At the r²SCAN level, a (21-30) slab of YAgO2 (space group #194) shows a surface formation energy of 1.01 J m-2.
At the r2SCAN+D3(BJ) level, TiSnS2Se2 (space group P1) shows a near-Fermi-level density of states (DOS, window half-width ≈ 0.4 eV) of 0.202 states/eV per atom and a maximum phonon frequency at Γ (simulation cell) of 353.7 cm⁻¹.
At the HSEsol level, BaCaAl4Se4Te4 (space group #21) (+1.5% strain applied along the [010] axis) shows a calculated minimum vertical band gap of 3.254 eV.
At the r²SCAN level, the (11-1) surface of PdSeO4 (space group C2/c) (ending in O (out of SeO2) over SeO (out of SeO2) and O) shows a half the trace of the surface stress tensor (tensile positive) of -0.3 N/m.
At the MS-B86bl level, ScCu2Al3 (space group #191) shows a ΔE_f of -0.36 eV per atom.
According to r2SCAN+rVV10, GaC4N2H4Cl3 (space group #15) has an energy above the ground-state hull of 205 meV/atom, an atomisation energy per atom of 4.48 eV per atom and a volumetric mass density of 2.18 g cm⁻³.
At the r²SCAN level, RbNa2NbO4 (space group #121) shows a Rb RMS displacement per axis at 0 K of 0.049 Å, a Na RMS displacement per axis at 0 K of 0.067 Å, a Nb RMS displacement per axis at 0 K of 0.038 Å and an O RMS displacement per axis at 0 K of 0.066 Å.
According to r²SCAN, HfPdGa2 (space group #63) has a ρλ figure of merit along the worst transport axis of 24.8 ×10⁻¹⁶ Ω m².
According to r2SCAN+rVV10, caesium tetrachloroaluminate (space group #62) has an electron effective mass m* of 0.44 m0.
According to r²SCAN, CaPd6Ga4 (space group P-6m2) has a shear modulus G of 48.2 GPa, an elastic modulus (E) of 129 GPa, a Poisson ratio of 0.34, a volumetric mass density of 8.86 g cm⁻³, a bulk modulus of 135 GPa and a universal anisotropy index (5G_V/G_R + K_V/K_R − 6) of 0.18.
According to r²SCAN, Ag3Cr3TiS8 (space group #8) has a second-order elastic constant C44 of 10.8 GPa, a second-order elastic constant C55 of 10.5 GPa, a second-order elastic constant C66 of 34.9 GPa, a second-order elastic constant C15 of 3.1 GPa, a second-order elastic constant C25 of 7.0 GPa and a second-order elastic constant C35 of 12.1 GPa.
At the HSE06 level, Ge4SeTe3 (space group #8) (biaxially strained by -1.2% in the (001) plane) shows an atomic volume of 26.0 Å^3/atom.
According to SCAN, Nb3Zn (space group #221) has a calculated E_g of 0.00 eV.
According to vdW-DF3-opt2, Cs2NaP (space group #194) has a θ_D from elastic constants of 138.9 K.
At the r²SCAN level, Ac2MgGa7 (space group #115) shows a lightness in the CIE L*a*b* color space of 82, a color coordinate a* of 0.00, a CIELAB yellow-blue coordinate b* of -1 and a CIELAB chroma of 1.
According to r2SCAN+rVV10 with HSE06 band edges, Al vacancy in AlICl6 (space group P21) has a luminescence band width at room temperature for capture of an electron by the defect with charge 0 of 0.29 eV.